DFT results

formula & space group & functional & result \\
\hline
orthorhombic Ca$_2$Pd$_2$Si & Immm & PBEsol & unit cell volume 202.8 Å³; number of atoms in the cell 10; volume per atom 20.28 Å³ \\
monoclinic Hf$_7$TiSn$_4$ & C2/m & PBEsol & cell volume 491.2 Å³; number of formula units Z 2 \\
AgBe2BTe4 & I-42m & r2SCAN & cell volume V (16 atoms) 375.4 Å³ \\
orthorhombic palladium silicide & Immm & r2SCAN & unit-cell volume (Z = 2) 84.00 Å³; volume per atom 14.00 Å³ \\
monoclinic Li$_2$NiFe$_2$O$_5$ & C2/m & r2SCAN+U & unit cell volume (40 atoms) 364.0 Å³ \\
trigonal Bi$_2$FeO$_6$ & P321 & r2SCAN & volume of the conventional unit cell (Z = 3) 349.9 Å³; volume per atom 12.96 Å³ \\
In3Ga2P4As & R3m & PET-MAD-S 1.6 (machine-learned potential) & volume of the unit cell (hexagonal axes) 721.3 Å³; number of formula units Z 3 \\
Ag2AuTlTiS4 & P-42m & vdW-DF3-opt2 & unit cell volume (9 atoms) 226.5 Å³ \\